First-principles data

| crystal | space group | case | functional | remark | result |
|---|---|---|---|---|---|
| beta-Ga2O3 | C2/m | C on O's site next to a vacancy of O | r2SCAN | the host may rearrange around C_O–v_O(+4) | (4+/2+) CTL above the VBM 0.85 eV |
| SrHgNiF6 | P-31c | - | r2SCAN+U shifted to the HSE06 gap | - | refractive index for 589 nm light polarised normal to the c axis 1.58; index of refraction for c-polarized light (589 nm) 1.54 |
| monolayer ZrNCl/NbS₂ interface | - | - | r2SCAN+rVV10 | - | work of separation without relaxation 0.242 J m-2; interfacial separation d_int 3.29 angstrom; work function Φ of the contact 6.28 eV; change in E_vac after adding the 2D layer -0.134 eV |
| monoclinic lithium nickel dioxide | C2/m, No. 12 | - | r2SCAN+U | - | vibrational contribution to the free energy at 50 K 71 meV per atom; vibrational contribution to the free energy at 100 K 71 meV per atom; vibrational contribution to the free energy at 200 K 65 meV per atom; vibrational contribution to the free energy at 298 K 53 meV per atom; vibrational contribution to the free energy at 600 K -20 meV per atom; vibrational contribution to the free energy at 1000 K -171 meV per atom |
| monoclinic SrInGa | C2/m, No. 12 | - | r2SCAN | - | ρλ along the worst axis 57.8 ×10⁻¹⁶ Ω m² |
| trigonal TiWAu | P-3m1, No. 164 | - | PBEsol | - | second-order elastic constant C33 313.0 GPa; second-order elastic constant C44 63.26 GPa; Drude plasma energy ħω_p averaged over directions 3.616 eV; in-plane Drude plasma frequency 3.152 eV; Drude plasma frequency for light polarized along c 4.400 eV; ρ × λ (directional average) 12.73 10⁻¹⁶ Ω m² |
| (-111) triclinic Ni₇PdSi₈ surface | P-1, No. 2 | treated as non-magnetic | PBEsol | - | E_vac − E_F 4.63 eV |
| monoclinic KAlWO₅ | C2/c, No. 15 | - | r2SCAN shifted to the HSE06 gap | - | direct absorption onset at α = 1 μm⁻¹ 4.18 eV; computed absorption onset relative to the band gap 0.16 eV; direct absorption onset at α = 10 μm⁻¹ 4.66 eV; α_direct at λ = 589 nm 0.00 per μm; ideal solar cell efficiency for a 0.5 μm thick absorber with direct absorption only 0.0 % |